DFT results

| crystal | symmetry | system | method | remark | result |
|---|---|---|---|---|---|
| Li2RhAl | F-43m | (111) surface, ending in Li over Al and, on the other side, ending in Li over Rh | r2SCAN meta-GGA | - | average surface energy of the two slab faces 0.94 J m-2; average isotropic surface stress (positive = tensile) 1.3 N/m |
| tungsten silicide (WSi8) | I4/mmm, tetragonal | - | MACE-MPA-0 (machine-learned potential) | - | C11 115.3 GPa; C12 139.0 GPa; C13 130.5 GPa; C33 235.8 GPa; C44 37.91 GPa |
| scandium magnesium boride (ScMgB) | P-3m1, trigonal | - | r2SCAN meta-GGA | - | ω_p 4.24 eV; root mean square (RMS) electron velocity on the Fermi surface 4.15 ×10⁵ m/s; product of resistivity and mean free path 12.3 ×10⁻¹⁶ Ω m²; minimum plasma frequency 2.90 eV; maximum Drude plasma frequency 4.77 eV; electrical resistivity times electron mean free path (ρ·λ) for transport along the best axis 9.89 ×10⁻¹⁶ Ω m² |
| BaMg2InSi | I4mm | - | r2SCAN meta-GGA | - | V_zz(Ba) 5.35 ×10²¹ V/m²; EFG asymmetry parameter η at the Ba site 0.00; magnitude of C_Q(Ba) 30.5 MHz; highest ν_NQR(Ba) 15.3 MHz; V_zz(Mg) 0.69 ×10²¹ V/m²; EFG asymmetry parameter η at the Mg site 0.96 |
| iron arsenide (Fe2As3) | R-3c, rhombohedral | - | r2SCAN meta-GGA | - | magnetic moment 0.0 μ_B/atom |
| Sm-Tl compound SmTl2 | Cmmm, orthorhombic | - | RPBE | +2.02 eV on another face | ΔE_H* − ΔE_S* (RPBE) 1.74 eV |
| Ge5Ir8La4Si3 | C2, monoclinic | - | DFT (PBEsol) | - | formation enthalpy -0.9 eV per atom |
| S4Se2Sn3 | C2/m, monoclinic | 2D slab, 1-layer-thick film | r2SCAN+D3(BJ) | - | cleavage energy E_cl 0.3 J m-2 |